crystal & symmetry & system & theory & remark & result & experiment \\
\hline
Ag2CuCoO4 & P2/m & (010) surface & r²SCAN & - & E_surf 1.27 J m-2 & - \\
MgMnTi2O6 & R3, no. 146 & - & r2SCAN+U & without LO-TO splitting & highest phonon wavenumber at q = 0 (without LO–TO splitting) 699 1/cm & - \\
Na3TeF & Pm-3m, no. 221 & - & r²SCAN & - & formation energy relative to the convex hull 0.0 meV per atom; energy of cohesion 3.13 eV/atom; crystal density 3.52 g/cm³; spin-orbit-corrected formation energy per atom -1.855 eV/atom & - \\
rock-salt AgCl & Fm-3m & +1.6% uniaxial strain along [111] & r²SCAN & - & min. optical phonon freq. at Γ (imag. as negative) 112.5 1/cm; direction-averaged optical dielectric constant 4.521; direction-averaged n(0) 2.126; linear birefringence (e-ray index minus o-ray index) 0.015 & unstrained AgCl (Fm-3m): electronic permittivity 3.92 (298 K), refractive index 1.98 (infrared window material) \\
CaLa5Zn3 & P6_3/mcm, no. 193 & - & r²SCAN & - & mean atomic volume 29.3 A^3/atom & - \\
Ba4CeMn3O12 & R-3m, no. 166 & - & r2SCAN+U & - & phonon free energy at 50 K 58 meV per atom; phonon free energy at 100 K 55 meV per atom; phonon free energy at 200 K 43 meV per atom; phonon free energy at 298 K 23 meV per atom; phonon free energy at 600 K -76 meV per atom; phonon free energy at 1000 K -263 meV per atom & - \\
CH2ClF & P21 & - & HSE & - & computed bandgap energy 7.70 eV & - \\
KGW & C2/c, no. 15 & evaluated at temperature T = 300 K & r²SCAN & - & Λ_median of heat-carrying phonons 7.3 nm; median v_g of heat-carrying phonons 2.4 km/s; median lifetime of the phonons responsible for heat conduction 3.0 ps & - \\
Cd3SSe2 & P3m1, no. 156 & under uniaxial strain of +3.6% in the [0001] direction, other dimensions fixed & GGA-PBEsol & - & strain energy per atom 8.809 meV per atom; uniaxial stress (tension positive) 3.056 GPa & - \\
Ba4TiSb4 & P4_2/nmc, no. 137 & Sm incorporated on the Ba sublattice, in the growth environment that most promotes this defect & r2SCAN+rVV10 with HSE06 band edges & - & formation energy for E_F in the middle of the band gap 0.86 eV & - \\
Y2Cu3Si & Pmm2 & In substituting for Si, 1 in 4 & r²SCAN & - & unit-cell edge length a 3.663 Å; b-axis length 4.190 Å; lattice parameter c 7.347 Å; ⟨d_NN⟩ (dopant site, 3-fold coordination) 2.547 Å; change in average atomic volume 2.283 % & - \\
AuCu4In & F-43m, no. 216 & - & SevenNet-0 (machine-learned potential) & - & min. optical phonon freq. at Γ (imag. as negative) 46.75 1/cm & - \\
nickel thiophosphate & C2/m, no. 12 & - & r2SCAN+rVV10 and PBEsol+U & - & high-frequency dielectric constant 7.97; ionic dielectric constant 1.60; real part of the refractive index 2.82; refractive index anisotropy (Δn) 0.876; R (below E_g) 0.227; α_e 15.4 Å³ per formula unit & - \\
Sr9Cu2Zn4O14 & C2/m, no. 12 & Fe incorporated on the Zn sublattice, Wyckoff 4i, at 0.39 0 0.8 in direct coordinates & r2SCAN with HSE06 band edges & - & N_unpaired (q = +1) 5; N_unpaired (q = 0) 4 & - \\
PdTe5 & P2/m, no. 10 & - & r2SCAN+rVV10 & - & zz component of the Pd electric-field-gradient tensor in its principal axis system 0.84 ×10²¹ V/m²; asymmetry parameter η of the Pd EFG tensor 0.17; Pd quadrupolar coupling magnitude 13.4 MHz; maximum palladium nuclear quadrupole resonance (NQR) frequency 4.01 MHz & - \\
LiSrBiS3 & P2_1/m, no. 11 & - & r²SCAN & - & formation energy relative to the convex hull 34 meV per atom; energy of cohesion 3.77 eV/atom; crystal density 4.58 g/cm³; spin-orbit-corrected formation energy per atom -1.293 eV/atom & - \\
Ba2CuO2I & P21/m & - & r2SCAN+rVV10 & - & occupation n_5p per Ba atom 5.9; occupied Ba 5p band centre relative to the VBM -11.86 eV; occupation n_3d per Cu atom 9.5; occupied Cu 3d band centre relative to the VBM -1.38 eV; occupation n_2p per O atom 5.3; occupied O 2p band centre relative to the VBM -2.51 eV & - \\
VAu4 & C2/m, no. 12 & [010], [100] shear strain component = +2.4% & GGA-PBEsol & - & N(E) within ~0.4 eV of E_F 0.764 states/eV per atom; strain energy per atom 2.133 meV per atom; shear stress σ_s 1.733 GPa & - \\
EuGe2-type CaSi2 & P-3m1 & - & r²SCAN & - & plasma frequency ω_p 2.98 eV; v_F,rms 6.78 ×10⁵ m/s; ρ·λ 38.9 ×10⁻¹⁶ Ω m²; ω_p,min 2.42 eV; largest principal plasma frequency 3.23 eV; ρλ along the most favorable axis 33.0 ×10⁻¹⁶ Ω m² & - \\
Hf2Mn3Ir & R-3m, no. 166 & - & r²SCAN & - & elastic shear modulus 89 GPa; Young's modulus 219 GPa & - \\
tetragonal pentatantalum trisilicide & - & (100) face, outermost layer Ta, subsurface Si & r²SCAN & - & scalar surface stress ½ Tr f (positive if tensile) 2.9 N/m & - \\
cadmium(II) bromide & - & two-dimensional crystal, 2L, θ = 180°, Br atop Br & DFT-LDA & - & interlayer binding energy of the bilayer 0.057 J m-2 & - \\
MgIrAs & P-62m, no. 189 & - & r²SCAN & - & crystal density 10.1 g/cm³ & - \\
BeSiN2 & I-42d & - & PET-MAD-S 1.6 (machine-learned potential) & - & formation enthalpy -1.40 eV/atom & - \\
Sn2TeSe6 & C2/m & sheet, 1 layer & rVV10 & - & cleaving energy 0.37 J m-2 & - \\
AgCdF3 & Pm-3m, no. 221 & - & PET-OMat-S (machine-learned potential) & - & mean atomic volume 17.2 A^3/atom & - \\
CoTeMoO6 & P2_12_12, no. 18 & two-dimensional crystal, 2-layer stack & rVV10 & not the ground state & cleaving energy 0.59 J m-2 & - \\
CaBr2·H2O & Pnma & - & r2SCAN+rVV10 & - & formation energy relative to the convex hull 0.0 meV per atom; energy of cohesion 3.83 eV/atom; crystal density 3.55 g/cm³ & - \\
PdGa2 & Fm-3m, no. 225 & spin-orbit: if heavy & r2SCAN with the coupling to phonons & - & γ (r2SCAN, with SOC correction if any) 4.57 mJ/(mol K²) & - \\
La4GeAsI2 & P2/m, no. 10 & - & r2SCAN+rVV10 & - & occupation n_5p per I atom 5.2; band center ε_5p − E_F of occupied I states -5.53 eV & - \\
HfSiO4 & I41/amd & B on Si's site next to Si on Hf's site & HSE & - & E_bind ((B_Si-Si_Hf)⁰ formed from B_Si⁰ + Si_Hf⁰, positive = bound) 1.46 eV; E_bind ((B_Si-Si_Hf)⁻¹ formed from B_Si⁻¹ + Si_Hf⁰, positive = bound) 1.10 eV; E_bind ((B_Si-Si_Hf)⁻² formed from B_Si⁻¹ + Si_Hf⁻¹, positive = bound) 0.47 eV; E_bind ((B_Si-Si_Hf)⁻³ formed from B_Si⁻¹ + Si_Hf⁻², positive = bound) -0.37 eV & - \\
magnesium azide & Fddd, no. 70 & - & HSE & - & computed direct band gap 5.68 eV; crystal density 1.27 g/cm³; decomposition energy (negative if stable) 374 meV per atom & - \\